crystal; space group; method; result
CuGePAs; R3m; DFT-LDA; "volume of the unit cell (hexagonal axes) 230.2 Å³; number of atoms in the cell 12"
Sr2SeBr2; R-3m; r2SCAN+rVV10; volume of the conventional unit cell (hexagonal axes, 15 atoms) 509.1 Å³
Ge; Ia-3; GGA-PBE; unit cell volume (16 atoms) 351.6 Å³
TlPdH2Cl8; P-1; r2SCAN+rVV10; "unit cell volume (Z = 1) 275.2 Å³; volume per atom 22.93 Å³"
Hg2Cd2Se3Te; Pm; PET-OMAD-S+D3(BJ) (machine-learned potential); "conventional cell volume 231.2 Å³; number of formula units Z 1"
CaAs2N4; Cc; PET-OMat-S (machine-learned potential); "unit cell volume 402.6 Å³; number of atoms in the cell 28; volume per atom 14.38 Å³"
ordered In0.5Ga0.5As; Cm; PET-OMAD-S (machine-learned potential); unit cell volume (16 atoms) 406.0 Å³
TiNi2In; P4/mmm; GGA-PBEsol; cell volume V (4 atoms) 56.37 Å³
TaW3Si8; P4/mmm; r²SCAN; "unit cell volume 163.8 Å³; number of atoms in the cell 12"
AgZn2AlS4; I-42m; r²SCAN; "unit cell volume 326.1 Å³; number of formula units Z 2"
Si2N2O; Cmc21; DFT-LDA; "unit cell volume (20 atoms) 234.8 Å³; volume per atom 11.74 Å³"
Th2GeN2Te2; R-3m; r2SCAN+rVV10; volume of the unit cell (hexagonal axes, Z = 3) 484.7 Å³
Na4Ca2MgGe2N6; C2/m; r²SCAN; "conventional cell volume 401.4 Å³; number of atoms in the cell 30"
Mn3Se2S; P63/mmc; r2SCAN+rVV10; "unit-cell volume 222.4 Å³; number of atoms in the cell 12"
Ti2TaRu3; Cmmm; PET-OMAD-S (machine-learned potential); "cell volume 350.7 Å³; number of formula units Z 4"
Ba4Al3InSn4H4; P3m1; GGA-PBEsol; "unit cell volume 381.7 Å³; number of formula units Z 1"
RhO2H; Pnnm; r2SCAN+D4; "volume of the unit cell 64.88 Å³; number of atoms in the cell 8; volume per atom 8.110 Å³"
ordered Ga0.5Al1.5Se3; Cm; SevenNet-0 (machine-learned potential); "volume of the unit cell 457.8 Å³; number of atoms in the cell 20"
6H perovskite Ba3Fe2TeO9; -; r2SCAN+U; "cell volume V 409.8 Å³; number of atoms in the cell 30"
CsAgS3; C2/c; PET-OMat-S (machine-learned potential); "unit cell volume 617.5 Å³; number of formula units Z 4"
AlIn3GeO8; Cm; GGA-PBEsol; conventional cell volume (26 atoms) 318.0 Å³
ZnSc3N2; P6_3/mmc; r²SCAN; "unit cell volume 171.6 Å³; number of atoms in the cell 12; volume per atom 14.30 Å³"
Gd5Ge2Si; Cmcm; PBE+U; "unit cell volume 839.4 Å³; number of atoms in the cell 32"
Zr4Fe4Ge7; I4/mmm; r²SCAN; cell volume (60 atoms) 942.6 Å³
Mg4Pd3Cu; R-3m; r²SCAN; "cell volume (hexagonal axes) 374.9 Å³; number of formula units Z 3; volume per atom 15.62 Å³"
Fe5Co3Ni6; Cm; EAM (force field); volume of the conventional unit cell (28 atoms) 314.1 Å³
Mn2Pt3Ni3; P4mm; PET-OMat-S (machine-learned potential); unit-cell volume (8 atoms) 106.1 Å³
Sn3O4; P21/c; HSE; "conventional cell volume 235.9 Å³; number of atoms in the cell 14"
V5Ru; Cmmm; r²SCAN; unit cell volume (12 atoms) 157.7 Å³
AgCu5Al2; R-3m; GGA-PBE; "unit cell volume (hexagonal axes) 318.0 Å³; number of formula units Z 3; volume per atom 13.25 Å³"
Zr4Bi2Sb; I-42d; r²SCAN; unit cell volume (Z = 4) 673.7 Å³
TiTaO3; P1; r2SCAN+U; "unit cell volume 1409 Å³; number of formula units Z 24"